Simulation summary

CaLu2O4 (space group Pnma), Ca and Lu on each other's sites, charge: 0
functional: r²SCAN
antisite pair formation energy (nearby sites): 0.76 eV

CoB (space group Pnma), B/Co site exchange, charge: 0
functional: r²SCAN
antisite pair formation energy (nearby sites): 5.18 eV

AuBe5-type HfNi5, Hf/Ni site exchange, charge: 0
functional: r²SCAN
antisite pair formation energy (nearby sites): 2.02 eV

Rb2Se2O7 (space group C2/c), O/Se site exchange, charge: 0
functional: r²SCAN
remark: ends as another defect, in which an exchanged atom lies far from the site that it was given
antisite pair formation energy (nearby sites): 5.04 eV

Y2Mo3Si4 (space group P21/c), Mo/Y site exchange, charge: 0
functional: r²SCAN
antisite pair formation energy (nearby sites): 2.90 eV

Mn2Co3Al (space group Cmmm), Al/Mn site exchange, charge: 0
functional: r²SCAN
antisite pair formation energy (nearby sites): 0.15 eV

ErPt2Si2 (space group P4/nmm), Pt/Si site exchange, charge: 0
functional: r²SCAN
antisite pair formation energy (nearby sites): 1.51 eV

HfSiO4 (space group I41/amd), Hf and Si on each other's sites, charge: 0
functional: r²SCAN
remark: ends as another defect, in which an exchanged atom lies far from the site that it was given
antisite pair formation energy (nearby sites): 8.00 eV

SrZn5 (space group P6/mmm), Sr/Zn site exchange, charge: 0
functional: r²SCAN
remark: ends as another defect, in which an exchanged atom lies far from the site that it was given
antisite pair formation energy (nearby sites): 2.87 eV

Ni3P (space group Pnma), Ni/P site exchange, charge: 0
functional: r²SCAN
remark: ends as another defect, in which an exchanged atom lies far from the site that it was given
antisite pair formation energy (nearby sites): 3.08 eV

Nb2Al (space group P42/mnm), Al and Nb on each other's sites, charge: 0
functional: r²SCAN
antisite pair formation energy (nearby sites): 1.46 eV

Ti4C3N (space group Pm-3m), C and N on each other's sites, charge: 0
functional: r²SCAN
antisite pair formation energy (nearby sites): 0.05 eV